Calculated properties

With r²SCAN+U, we obtain for Fe2LaSrO6 (C2/m) a unit cell volume of 472.4 Å³, a number of formula units Z of 4 and a volume per atom of 11.81 Å³.
With rVV10, we obtain for C10H4Br2N4S4 (P2_1/c) a unit cell volume of 717.3 Å³ and a number of formula units Z of 2.
Calculations on SnCs2Ge3O9 (P6_3/m) with HSE06 yield a unit cell volume of 490.5 Å³, a number of formula units Z of 2 and a volume per atom of 16.35 Å³.
Calculations on Mo3Cr3Ge2 (R32) with PBEsol yield a unit cell volume (hexagonal axes) of 318.9 Å³ and a number of formula units Z of 3.
With r²SCAN, we obtain for Ni7GeSi16 (Fm-3m) a unit cell volume of 1310 Å³ and a number of formula units Z of 4.
Calculations on WSb2O6 (P2_1/c) with r²SCAN yield a unit cell volume of 252.7 Å³ and a number of atoms in the cell of 18.
Calculations on MgGeF6 (R-3) with r²SCAN yield a unit cell volume (hexagonal axes) of 285.1 Å³ and a number of formula units Z of 3.
With MACE-MPA-0 (machine-learned potential), we obtain for Zr3La4O12 (R-3) a unit cell volume (hexagonal axes) of 804.2 Å³ and a number of atoms in the cell of 57.